## CsSrCl$_{3}$ (cesium strontium chloride) in Cm
PET-MAD-S 1.6 (machine-learned potential) results
remark: doubtful
volume of the conventional unit cell (Z = 2): 364.4 Å³

## CsMgN$_{3}$O$_{6}$ in R3
LDA results
volume of the conventional unit cell (hexagonal axes, 33 atoms): 408.3 Å³
volume per atom: 12.37 Å³

## KCu3ZnAs2 in P2/m
r2SCAN results
volume of the conventional unit cell (14 atoms): 257.2 Å³
volume per atom: 18.37 Å³

## ThPd$_{4}$Pt$_{8}$ in I4/mmm
r2SCAN results
volume of the conventional unit cell (26 atoms): 432.9 Å³

## MgAl$_{2}$HfO$_{6}$ in R3
HSE06 results
volume of the conventional unit cell (hexagonal axes, Z = 3): 289.8 Å³
volume per atom: 9.660 Å³

## NaSnAs in R3m
HSE06+D3 results
volume of the conventional unit cell (hexagonal axes, 9 atoms): 233.8 Å³

## SrPtBi in I4$_{1}$md
r2SCAN+rVV10 results
volume of the conventional unit cell: 337.3 Å³
number of atoms in the cell: 12

## Cu$_{6}$Ge$_{19}$O$_{32}$ in P2/m
r2SCAN results
volume of the conventional unit cell (57 atoms): 579.1 Å³

## Na$_{2}$LaBiTe$_{4}$ in P2/m
r2SCAN results
volume of the conventional unit cell: 272.1 Å³
number of atoms in the cell: 8
volume per atom: 34.01 Å³

## Ag$_{2}$PtF$_{6}$ in P$\bar{3}$m1
r2SCAN results
volume of the conventional unit cell (9 atoms): 115.4 Å³

## AgAlSe$_{2}$ (silver aluminium diselenide) in P$\bar{4}$m2
MACE-MPA-0+D3(BJ) (machine-learned potential) results
volume of the conventional unit cell (4 atoms): 96.74 Å³

## HfTi$_{3}$C$_{2}$N$_{2}$ in Pmmm
MACE-MPA-0 (machine-learned potential) results
volume of the conventional unit cell: 83.71 Å³
number of formula units Z: 1

## Sr$_{4}$SSe$_{3}$ in P4/mmm
r2SCAN results
volume of the conventional unit cell: 240.5 Å³
number of formula units Z: 1

## NbW$_{4}$Mo$_{5}$ in P4/mmm
PET-MAD-S 1.6 (machine-learned potential) results
volume of the conventional unit cell (Z = 1): 160.6 Å³
volume per atom: 16.06 Å³

## MgAl in R$\bar{3}$m
MACE-MPA-0 (machine-learned potential) results
volume of the conventional unit cell (hexagonal axes, 6 atoms): 117.3 Å³

## Mg$_{2}$Cd$_{2}$TeSe$_{3}$ in R3m
PET-OMat-S (machine-learned potential) results
volume of the conventional unit cell (hexagonal axes): 723.1 Å³
number of formula units Z: 3

## TiMnGa in I4mm
HSE06 results
volume of the conventional unit cell (Z = 2): 80.83 Å³
volume per atom: 13.47 Å³

## Sr$_{3}$Rh$_{3}$Zn in Cmcm
r2SCAN results
volume of the conventional unit cell (28 atoms): 661.1 Å³

## NaScZn4N4 in P2/m
PET-OMat-S (machine-learned potential) results
volume of the conventional unit cell (10 atoms): 118.1 Å³

## HfN (hafnium(III) nitride) in P6$_{3}$/mmc
SevenNet-0 (machine-learned potential) results
volume of the conventional unit cell (Z = 2): 46.79 Å³

## PbCdTe2 in Cm
PBEsol results
volume of the conventional unit cell (Z = 6): 720.7 Å³

## KBa2NPo in P4/mmm
r2SCAN+rVV10 results
volume of the conventional unit cell: 161.9 Å³
number of formula units Z: 1
volume per atom: 32.38 Å³

## MgCrFe$_{2}$B$_{4}$ in Pmmm
PBEsol results
volume of the conventional unit cell (8 atoms): 71.12 Å³
volume per atom: 8.890 Å³

## MoSTe in Cm
MACE-MPA-0+D3(BJ) (machine-learned potential) results
volume of the conventional unit cell: 258.8 Å³
number of atoms in the cell: 12